First-principles data

CdSn4Te5 (I4) by r2SCAN => unit cell volume (Z = 2) 628.1 Å³
Ba2CoTl2O6 (Cm) by PBE+U => volume of the conventional unit cell 366.3 Å³, number of formula units Z 2
PdSe (P6_3/mmc) by PET-OMat-S (machine-learned potential) => unit cell volume 74.96 Å³, number of formula units Z 2
Mg2ZnCdSe4 (Cm) by SOGGA => unit cell volume (16 atoms) 407.2 Å³
Fr3V2Br9 (P6_3/mmc) by r2SCAN+U+rVV10 => cell volume 942.8 Å³, number of formula units Z 2
C15 YCo2 by MACE-MPA-0 (machine-learned potential) => unit cell volume (Z = 8) 369.8 Å³
KLaBe4N4 (P4/nbm) by r2SCAN => unit cell volume 251.0 Å³, number of formula units Z 2
CaCu3S4 (P-3m1) by r2SCAN => conventional cell volume 304.6 Å³, number of formula units Z 2
Ba4P2O (Cmce) by r2SCAN+rVV10 => unit cell volume (28 atoms) 878.9 Å³
InVO4 (I4_1/a) by HSE06 => conventional cell volume (Z = 4) 263.2 Å³
Sr2FeTeO6 (P-1) by r2SCAN+U => unit cell volume (10 atoms) 128.2 Å³
NaLu6Bi2MgTe6 (P3m1) by r2SCAN => volume of the unit cell (16 atoms) 471.7 Å³